compound	symmetry	system	method	remark	result
Ga3PSb2	P3m1	+3% shear strain between [0001] and [11-20]	DFT-r2SCAN	-	frequency of the lowest Γ-point optical mode (negative values denote imaginary frequencies) 43.71 cm^-1
ZnNi2Sb	Fm-3m	-	DFT-PBEsol	-	V/N 13.5 Å3/atom
Ga5Pt2	C2/c	-	DFT-r2SCAN	-	perceptual lightness L* 83; colour parameter a* 0.00; CIE b* -1; C* value in CIELAB color space 1
monoclinic Ba2BiO6Sb	-	(20-1) facet, top layer a half-occupied layer of Bi, then BaO2	DFT-r2SCAN	-	shift of the outer Bi atoms toward the vacuum, relative to the slab midplane -0.21 Å
AgHg2InSe3Te	Cm	-	PET-MAD-S 1.6 (machine-learned potential)	-	V/N 30.2 Å3/atom
As2F14H2Hg	P-1	-	DFT-HSE06	-	theoretical VBM–CBM gap 6.02 eV
Br9Cs3In2Pu	C2/m	-	r2SCAN+rVV10	-	Fermi-level density of states g(EF) in the presence of SOC 0.21 per eV per atom
Al5MnPd4	P4/mmm	-	DFT-r2SCAN	-	total magnetic moment per atom 0.00 μ_B/atom
Al3Ga6Zn2	R-3m	-	DFT-r2SCAN	-	interband part of Im ε(ω) at a photon energy of 3 eV 7.2; interband part of Im ε(ω) at a photon energy of 5 eV 1.3
RbMnScS3	Cmcm	-	DFT-r2SCAN	-	mean Rb Bader volume 27.8 Å³; mean Mn Bader volume 12.5 Å³; mean Sc Bader volume 10.3 Å³; mean S Bader volume 31.5 Å³
HfS2 (0001)/PbSe (100)	-	-	r2SCAN+rVV10	-	work of separation 0.36 J/m^2; shortest interatomic distance across the interface 3.45 Å; dipole-induced potential shift at the interface 0.58 eV
Ag2MgS4Si	I-42m	valence-band holes	r2SCAN+SOC	-	peak relaxation-time-normalized power factor at room temperature with S at least 100 μV K⁻¹ in absolute value 12 ×10¹⁰ W/(m K² s)
Al2GaRhSc3Sn2	Amm2	(010) facet, 12.0 Å film	DFT-PBEsol	-	surface energy 1.18 J/m^2
As4CdGe2Zn	I-4	-	DFT-r2SCAN	-	square root of the per-axis mean-square displacement (MSD) of Cd at 0 K 0.044 Å; square root of the per-axis mean-square displacement (MSD) of Zn at 0 K 0.049 Å; square root of the per-axis mean-square displacement (MSD) of Ge at 0 K 0.041 Å; square root of the per-axis mean-square displacement (MSD) of As at 0 K 0.042 Å
F6Nb5S6	C2/c	-	r2SCAN+rVV10	-	energy of exfoliation 15.5 meV/Å²
Bi2ClErO4	P4/mmm	at 600 K	DFT-r2SCAN	-	median phonon group velocity (heat-carrying modes, κ_max direction) 2.1 km/s; median τ of heat-carrying phonons along the κ_max direction 5.0 ps
CdClS2Sb	Pnma	-	r2SCAN shifted to the HSE06 gap	-	long-wavelength refractive index 2.70; high-frequency dielectric constant 7.28; real refractive index (589 nm) 2.97; zero-frequency electronic birefringence Δn(0) 0.309; birefringence Δn at 589 nm 0.445; photon energy hν at the 1 per micron onset of direct absorption 2.92 eV
CoLaZr	P4/nmm	-	DFT-r2SCAN	-	interband part of Im ε(ω) at a photon energy of 3 eV 19; interband part of Im ε(ω) at a photon energy of 5 eV 8.1
Hg2ZnTe3	P3m1	Sb substituting for Hg (site 1 of 2), 1 in 8	DFT-PBEsol	-	theoretical energy separation between the highest filled and lowest empty states 0.000 eV
AsGeNi2Sr	I4mm	-	DFT-r2SCAN	-	Vzz(As) 11.9 ×10²¹ V/m²; As quadrupolar asymmetry parameter ηQ 0.00; abs(CQ) for As 89.7 MHz; max. NQR freq. (As) 44.8 MHz
FH2MgRb	P4/mmm	-	DFT-HSE06	-	theoretical VBM–CBM gap 3.85 eV
amorphous Ge50S35Sn15	-	-	r2SCAN+rVV10	a learned potential made the glass; its conductivities tend to be high	minimum thermal conductivity at room temperature (Cahill-Pohl model) 0.51 W m⁻¹ K⁻¹; Cahill-Pohl minimum thermal conductivity at high temperature 0.53 W m⁻¹ K⁻¹; longitudinal speed of sound 3.74 km/s; shear wave speed 2.07 km/s
Mg2CrSbO6	P21/m	-	r2SCAN+U	has imaginary modes	lowest phonon frequency ω_min (imaginary shown as negative) -105 cm^-1; maximum phonon frequency 784 cm^-1; highest LO phonon frequency at Γ 782 cm^-1
AsAuSn	C2	-	HSE06+SOC	-	intrinsic Seebeck coefficient along the least conductive principal axis at room temperature -131 uV/K; intrinsic Seebeck coefficient along the least conductive principal axis at 600 K -166 uV/K; intrinsic Seebeck coefficient along the least conductive principal axis at 900 K -156 uV/K
alpha-La2S3	-	-	r2SCAN+rVV10 shifted to the HSE06 gap	-	theoretical optical absorption onset relative to Eg 0.69 eV; photon energy hν at the 10 per micron onset of direct absorption 3.10 eV; optical absorption coefficient for vertical transitions at a wavelength of 589 nm 0.45 per μm; theoretical maximum power conversion efficiency of a 0.5 μm thick solar cell from direct absorption 13.9 %
Na2ZnGe2S6	Cc	holes	HSE06+SOC	-	largest ratio of power factor to scattering time at room temperature 4.2 ×10¹⁰ W/(m K² s); largest ratio of power factor to scattering time at 600 K 8.2 ×10¹⁰ W/(m K² s); largest ratio of power factor to scattering time at 900 K 9.7 ×10¹⁰ W/(m K² s)
RhSnZr6	Pm-3	-	PET-OMat-S (machine-learned potential)	without LO-TO splitting	highest optical phonon frequency at Γ 233 cm^-1
Bi4MgO8	P-1	(010) facet, top layer a half-occupied layer of Bi, then O	DFT-r2SCAN	-	surface energy 0.59 J/m^2
ZnAlSbTe	R3m	N on Te's site, in the growth that favours it most	r2SCAN+rVV10 with HSE06 band edges	-	formation energy at the VBM for charge state 0 3.83 eV; formation energy at the VBM for charge state -1 3.88 eV
Al3Ca8Fe5O20	P1	-	r2SCAN+U	-	total magnetic moment per atom 0.00 μ_B/atom
CCuFKO3	Pmc21	-	r2SCAN shifted to the HSE06 gap	-	long-wavelength refractive index 1.68; high-frequency dielectric constant 2.82; real refractive index (589 nm) 1.72; zero-frequency electronic birefringence Δn(0) 0.107; birefringence Δn at 589 nm 0.127; Abbe number 19
Y(CN2)F	P21/m	-	DFT-r2SCAN	-	r2SCAN-calculated gap in the absence of spin-orbit effects 3.73 eV